First-principles data

matlockite-type BaFI (100) (space group P4/nmm), 4.6-Å-thick slab | DFT (PBEsol) | surface ionization potential (IP): 6.42 eV
CuScOSe (102) (space group P4/nmm), CuO-terminated, with Se beneath, from the bulk band edges | hybrid DFT (HSE06) | surface ionization potential (IP): 5.27 eV
Al2B4N5P (space group R3), sheet, 1 layer | DFT (LDA) (remark: doubtful) | surface ionization potential (IP): 5.66 eV
MgMoO4 (space group C2/c), two-dimensional (2D) nanosheet, 2 layers thick | HISS | surface ionization potential (IP): 9.95 eV
ZnIn2SnSb4 (001) (space group I-42m), terminated by a half layer of Sb, with ZnSn beneath, from the bulk band edges | r2SCAN+rVV10 | surface ionization potential (IP): 4.80 eV
PdPS (100) (space group Pbcn) | r2SCAN+rVV10 | surface ionization potential (IP): 5.89 eV
Zn3S2Se (10-10) (space group P31m), 11.5-Å-thick slab | r2SCAN+SOC | surface ionization potential (IP): 6.21 eV
MoTlOCl4 (space group C2), sheet, 2 layers | MS-PBEl | surface ionization potential (IP): 6.25 eV
MgMnSe2 (100) (space group P-4m2), MgSe-terminated, with MnSe beneath, from the bulk band edges | hybrid DFT (HSE06) | surface ionization potential (IP): 6.65 eV
CaAlSiH (10-10) (space group P3m1), AlH-terminated, with Si beneath, from the bulk band edges | DFT (r2SCAN) | surface ionization potential (IP): 5.44 eV
antifluorite K2PtCl6 (331) (space group Fm-3m), terminated by 2 Cl (out of KCl3), with KCl (out of KCl3) and Pt beneath, from the bulk band edges | r2SCAN+rVV10 | surface ionization potential (IP): 7.37 eV
C8H6Br2CdN4 (110) (space group Cmcm), terminated by 2 Br (out of CNBr2), with Cd beneath, from the bulk band edges | hybrid DFT (HSE06) | surface ionization potential (IP): 8.11 eV